Calculated properties

formula	symmetry	system	functional	result
Na7TaO6	#146	-	DFT (r2SCAN)	lowest zone-centre optic mode frequency (negative when imaginary) 74.40 cm⁻¹; one-third of the trace of the high-frequency dielectric tensor 3.040; direction-averaged n(0) 1.744; double refraction (n_e − n_o) -0.023
BaGaAlSe4	#125	under biaxial strain of -1.5% in the (001) plane	MACE-MPA-0 (machine-learned potential)	lowest zone-centre optic mode frequency (negative when imaginary) 36.21 cm⁻¹
NiCuAl	#63	-	DFT (r2SCAN)	lowest zone-centre optic mode frequency (negative when imaginary) 82.69 cm⁻¹
Mg3N2	R-3c	at 16 GPa	DFT (r2SCAN)	lowest zone-centre optic mode frequency (negative when imaginary) 247.0 cm⁻¹; κ_l,avg (300 K) 26.16 W m⁻¹ K⁻¹; κ_L perpendicular to c at room temperature 25.63 W m⁻¹ K⁻¹; c-axis κ_lat at room temperature 27.21 W m⁻¹ K⁻¹; average κ_L at room temperature (isotopically pure) 27.49 W m⁻¹ K⁻¹
MgZrIrIn	#216	+3% [110] uniaxial strain, lateral dimensions fixed	DFT (r2SCAN)	lowest zone-centre optic mode frequency (negative when imaginary) 109.0 cm⁻¹; one-third of the trace of the high-frequency dielectric tensor 19.25; direction-averaged n(0) 4.388
Nb3Ti2Mo4	#164	-	MACE-MPA-0 (machine-learned potential)	lowest zone-centre optic mode frequency (negative when imaginary) 116.8 cm⁻¹
TiNi	#51	fixed TiPd cell	DFT-PBEsol	lowest zone-centre optic mode frequency (negative when imaginary) 91.83 cm⁻¹
Si3H12GaN	R3m	-	vdW-DF2	lowest zone-centre optic mode frequency (negative when imaginary) -109.5 cm⁻¹
ScInAl2N4	#12	at 4 GPa	DFT (r2SCAN)	lowest zone-centre optic mode frequency (negative when imaginary) 173.2 cm⁻¹; κ_l,avg (300 K) 15.14 W m⁻¹ K⁻¹; average κ_L at room temperature (isotopically pure) 15.15 W m⁻¹ K⁻¹
NiCu3In2	#164	-	hybrid DFT (HSE06)	lowest zone-centre optic mode frequency (negative when imaginary) 72.27 cm⁻¹
Ca2CdSO6	#148	-	PET-OMat-S (machine-learned potential)	lowest zone-centre optic mode frequency (negative when imaginary) 135.7 cm⁻¹
Ba2Ta2O7	Imma	+3.6% shear strain between [001] and [010]	DFT (r2SCAN)	lowest zone-centre optic mode frequency (negative when imaginary) -82.33 cm⁻¹; one-third of the trace of the high-frequency dielectric tensor 4.544; direction-averaged n(0) 2.132